compound; space group; case; functional; maximum first-shell bond length around arsenic [Å]; volumetric strain [%]
C8H4As2; P2_1/c; pressure: 3 GPa; rVV10; 1.734; -16.98